With DFT-r2SCAN, we obtain for Cu2Ni4Si7 (C2/m) a Ni 3d partial density of states at the Fermi level per eV per Ni atom of 0.14, a Cu 3d partial density of states at the Fermi level per eV per Cu atom of 0.069 and a Si 3p partial density of states at the Fermi level per eV per Si atom of 0.15.
Calculations on Fe2Zr4Hf3 (P-1) with DFT-r2SCAN yield a Hf 5d partial density of states at the Fermi level per eV per Hf atom of 0.83, a Zr 4d partial density of states at the Fermi level per eV per Zr atom of 0.91 and a Fe 3d partial density of states at the Fermi level per eV per Fe atom of 0.71.
With DFT-r2SCAN, we obtain for InNi7As2 (I4/mmm) a Ni 3d partial density of states at the Fermi level per eV per Ni atom of 0.56, an In 5s partial density of states at the Fermi level per eV per In atom of 0.062, an In 5p partial density of states at the Fermi level per eV per In atom of 0.14, an As 4s partial density of states at the Fermi level per eV per As atom of 0.027 and an As 4p partial density of states at the Fermi level per eV per As atom of 0.36.
Calculations on Sn4Pt3 (C2/m) with DFT-r2SCAN yield a Pt 5d partial density of states at the Fermi level per eV per Pt atom of 0.20, a Sn 5s partial density of states at the Fermi level per eV per Sn atom of 0.055 and a Sn 5p partial density of states at the Fermi level per eV per Sn atom of 0.28.
Calculations on Mn4CuS8 (F-43m) with DFT-r2SCAN yield a Cu 3d partial density of states at the Fermi level per eV per Cu atom of 0.11, a Mn 3d partial density of states at the Fermi level per eV per Mn atom of 0.39 and a S 3p partial density of states at the Fermi level per eV per S atom of 0.27.
Calculations on Rh2SrB2 (Fddd) with DFT-r2SCAN yield a Sr 4d partial density of states at the Fermi level per eV per Sr atom of 0.15, a Rh 4d partial density of states at the Fermi level per eV per Rh atom of 0.15 and a B 2p partial density of states at the Fermi level per eV per B atom of 0.16.
Calculations on SnCuPtNi (F-43m) with DFT-r2SCAN yield a Ni 3d partial density of states at the Fermi level per eV per Ni atom of 0.73, a Pt 5d partial density of states at the Fermi level per eV per Pt atom of 0.30, a Cu 3d partial density of states at the Fermi level per eV per Cu atom of 0.12, a Sn 5s partial density of states at the Fermi level per eV per Sn atom of 0.061 and a Sn 5p partial density of states at the Fermi level per eV per Sn atom of 0.38.
With DFT-r2SCAN, we obtain for CoIr2Ga3 (P4/mmm) a Co 3d partial density of states at the Fermi level per eV per Co atom of 0.39, an Ir 5d partial density of states at the Fermi level per eV per Ir atom of 0.23, a Ga 4s partial density of states at the Fermi level per eV per Ga atom of 0.041 and a Ga 4p partial density of states at the Fermi level per eV per Ga atom of 0.10.
Calculations on Y5S7 (C2/m) with DFT-r2SCAN yield an Y 4d partial density of states at the Fermi level per eV per Y atom of 0.24 and a S 3p partial density of states at the Fermi level per eV per S atom of 0.020.
Calculations on Bi2CoTi4 (I4/mcm) with DFT-r2SCAN yield a Ti 3d partial density of states at the Fermi level per eV per Ti atom of 0.54, a Co 3d partial density of states at the Fermi level per eV per Co atom of 0.29, a Bi 6s partial density of states at the Fermi level per eV per Bi atom of 0.005 and a Bi 6p partial density of states at the Fermi level per eV per Bi atom of 0.057.
With DFT-r2SCAN, we obtain for InNiSc2 (P4/mmm) a Sc 3d partial density of states at the Fermi level per eV per Sc atom of 0.54, a Ni 3d partial density of states at the Fermi level per eV per Ni atom of 0.45, an In 5s partial density of states at the Fermi level per eV per In atom of 0.028 and an In 5p partial density of states at the Fermi level per eV per In atom of 0.28.
Calculations on MnCo8 (I4/mmm) with DFT-r2SCAN yield a Mn 3d partial density of states at the Fermi level per eV per Mn atom of 0.31 and a Co 3d partial density of states at the Fermi level per eV per Co atom of 0.51.
With DFT-r2SCAN, we obtain for Al3Co4Ge (Pmmm) a Co 3d partial density of states at the Fermi level per eV per Co atom of 0.32, an Al 3p partial density of states at the Fermi level per eV per Al atom of 0.12, a Ge 4s partial density of states at the Fermi level per eV per Ge atom of 0.028 and a Ge 4p partial density of states at the Fermi level per eV per Ge atom of 0.14.
With DFT-r2SCAN, we obtain for AlRh3La2Si4 (P-4m2) a La 5d partial density of states at the Fermi level per eV per La atom of 0.62, a La 4f partial density of states at the Fermi level per eV per La atom of 0.082, a Rh 4d partial density of states at the Fermi level per eV per Rh atom of 0.48, an Al 3p partial density of states at the Fermi level per eV per Al atom of 0.20 and a Si 3p partial density of states at the Fermi level per eV per Si atom of 0.38.
With DFT-r2SCAN, we obtain for RuMg2Si (P63/mmc) a Ru 4d partial density of states at the Fermi level per eV per Ru atom of 0.94 and a Si 3p partial density of states at the Fermi level per eV per Si atom of 0.69.
Calculations on CaGaAl (P-6m2) with DFT-r2SCAN yield a Ca 3d partial density of states at the Fermi level per eV per Ca atom of 0.42, a Ga 4s partial density of states at the Fermi level per eV per Ga atom of 0.019, a Ga 4p partial density of states at the Fermi level per eV per Ga atom of 0.36 and an Al 3p partial density of states at the Fermi level per eV per Al atom of 0.34.